First-principles data

Crystal & Space group & Functional & Result \\
\hline
(NH4)2MoS4 & Pnma & r2SCAN+rVV10 & hole mass (along b) 1.1 m_e; hole mass (along c) 2.3 m_e; hole mass (along a) 10 m_e \\
Sr$_{3}$(BO$_{3}$)$_{2}$ & R$\bar{3}$c, no. 167 & DFT-r2SCAN & hole mass (in the ab plane) 2.0 m_e; hole mass (along c) 14 m_e \\
C18H30Ni2O24Zn & C2 & r2SCAN+U+rVV10 & hole mass (along b) 17 m_e \\
Sm$_{3}$ONSe$_{2}$ & C2/m, no. 12 & DFT-r2SCAN & hole mass (at 14° from a) 1.0 m_e; hole mass (along b) 1.3 m_e; hole mass (at 14° from the normal to the ab plane) 4.8 m_e \\
Am(NO$_{3}$)(SO$_{4}$)·3H$_{2}$O & P2$_{1}$/m, no. 11 & r2SCAN+rVV10 & hole mass (along b) 24 m_e \\
InOCl & Pmmn, no. 59 & r2SCAN+rVV10 & hole mass (along b) 0.74 m_e; hole mass (along a) 2.9 m_e; hole mass (along c) 15 m_e \\
Y$_{2}$CuInSe$_{4}$ & Cmcm, no. 63 & r2SCAN+rVV10 & hole mass (along b) 0.38 m_e; hole mass (along a) 0.53 m_e; hole mass (along c) 1.4 m_e \\
AgGaO(SeO$_{4}$) & C2/c, no. 15 & DFT-r2SCAN & hole mass (along b) 2.3 m_e; hole mass (at 9° from c) 4.8 m_e; hole mass (at 9° from the normal to the bc plane) 6.3 m_e \\
Al$_{2}$O$_{3}$ & Pm, no. 6 & DFT-r2SCAN & hole mass (at 13° from a) 7.6 m_e; hole mass (along b) 7.8 m_e; hole mass (at 13° from the normal to the ab plane) 11 m_e \\
VO$_{2}$F & Cc, no. 9 & DFT-r2SCAN & hole mass (at 18° from the normal to the bc plane) 1.9 m_e; hole mass (at 18° from c) 4.3 m_e; hole mass (along b) 6.2 m_e \\
Rb$_{2}$Cd(CO$_{3}$)$_{2}$ & R$\bar{3}$m, no. 166 & DFT-r2SCAN & hole mass (in the ab plane) 1.8 m_e; hole mass (along c) 40 m_e \\
SrCrVO$_{5}$ & C2/c, no. 15 & r2SCAN+U & hole mass (along c) 1.4 m_e; hole mass (along b) 48 m_e \\
Rb$_{2}$Pa$_{2}$O$_{5}$F$_{2}$ & I4/mmm, no. 139 & DFT-r2SCAN & hole mass (in the ab plane) 0.64 m_e \\
Ag$_{2}$U$_{3}$S$_{8}$ & C2/m, no. 12 & r2SCAN+rVV10 & hole mass (along b) 0.58 m_e; hole mass (at 2° from the normal to the ab plane) 14 m_e \\
C8H28Cl8N4O2Sn & P-1 & r2SCAN+rVV10 & hole mass (at 6° from b) 6.9 m_e; hole mass (at 26° from [111]) 14 m_e; hole mass (at 12° from [10−1]) 23 m_e \\
TlAgMnCl$_{4}$ & P2$_{1}$/m, no. 11 & r2SCAN+U+rVV10 & hole mass (at 6° from c) 2.4 m_e; hole mass (along b) 2.6 m_e; hole mass (at 6° from the normal to the bc plane) 5.8 m_e \\
Li2FeTeO6 & P1 & r2SCAN+U & hole mass (at 21° from the normal to the ac plane) 3.4 m_e; hole mass (at 15° from [1−1−1]) 13 m_e; hole mass (at 4° from a) 32 m_e \\
La6MgGe2Se14 & P3 & r2SCAN+rVV10 & hole mass (in the ab plane) 1.3 m_e; hole mass (along c) 0.30 m_e \\
C$_{15}$H$_{11}$NO$_{2}$ & P2$_{1}$, no. 4 & r2SCAN+rVV10 & hole mass (along b) 8.8 m_e; hole mass (along a) 32 m_e \\
Na$_{2}$Ag$_{2}$NpSe$_{4}$ & C2/m, no. 12 & DFT-r2SCAN & hole mass (along b) 0.37 m_e; hole mass (at 17° from [10−1]) 2.5 m_e; hole mass (at 23° from [101]) 5.0 m_e \\
NaSn$_{2}$VCl$_{8}$ & P2/m, no. 10 & r2SCAN+U+rVV10 & hole mass (at 9° from the normal to the ab plane) 0.69 m_e; hole mass (along b) 2.1 m_e; hole mass (at 9° from a) 2.1 m_e \\
MnCrVO$_{4}$ & Imma, no. 74 & r2SCAN+U & hole mass (along c) 2.8 m_e; hole mass (along a) 8.8 m_e; hole mass (along b) 9.4 m_e \\
MgC20N2F28 & P-1 & r2SCAN+rVV10 & hole mass (at 20° from c) 35 m_e \\
Ag2W2O7 & P-1 & DFT-r2SCAN & hole mass (at 2° from [01−1]) 1.4 m_e; hole mass (at 11° from [111]) 3.7 m_e; hole mass (at 13° from the normal to the bc plane) 12 m_e \\
CuSO$_{4}$ & Pban, no. 50 & r2SCAN+rVV10 & hole mass (along c) 3.6 m_e; hole mass (along a) 3.8 m_e; hole mass (along b) 16 m_e \\
TlCr$_{3}$S$_{5}$ & C2/m, no. 12 & DFT-r2SCAN & hole mass (at 15° from c) 0.76 m_e; hole mass (at 15° from the normal to the bc plane) 1.4 m_e; hole mass (along b) 2.7 m_e \\
Ba$_{2}$La$_{2}$Cu$_{2}$Ti$_{2}$O$_{11}$ & P4/mmm, no. 123 & DFT-r2SCAN & hole mass (in the ab plane) 0.40 m_e \\
Cs$_{3}$Tm(PO$_{4}$)$_{2}$ & P$\bar{3}$m1, no. 164 & DFT-r2SCAN & hole mass (in the ab plane) 7.2 m_e; hole mass (along c) 3.7 m_e \\
ICl3 & P-1 & r2SCAN+rVV10 & hole mass (at 18° from [101]) 1.2 m_e; hole mass (at 14° from [10−1]) 2.6 m_e; hole mass (at 15° from the normal to the ac plane) 4.5 m_e \\
Ba3MgRe2O9 & P-3m1 & DFT-r2SCAN & hole mass (in the ab plane) 1.5 m_e; hole mass (along c) 12 m_e \\
BaAl2SnS6 & C2/c & r2SCAN+rVV10 & hole mass (at 22° from [101]) 2.4 m_e; hole mass (at 12° from [10−1]) 3.4 m_e; hole mass (along b) 3.6 m_e \\
RbSc$_{3}$F$_{10}$ & Pmma, no. 51 & DFT-r2SCAN & hole mass (along c) 1.8 m_e; hole mass (along b) 29 m_e \\